DFT results

- AgAlSiTe4 (space group I-4): DSH calculated Eg^dir 2.472 eV